Computed values

AMSET without the carriers' screening of phonons (r2SCAN's bands fitted to HSE06's, with spin-orbit coupling) run on In3SbTe3 (space group Cm), temperature: 600, bands: hse06, carriers: holes, doping: 19 finished: Seebeck coefficient with 10¹⁹ holes per cm³ at 600 K by AMSET = 363 μV/K, peak power factor with holes at 600 K by AMSET = 7.8 μW/(cm K²), peak power factor with holes at 600 K by AMSET along the best axis = 20.0 μW/(cm K²), ratio of the best axis's peak power factor with holes at 600 K by AMSET to the worst axis's at that doping = 28.8, peak figure of merit with holes at 600 K for an assumed lattice = 0.38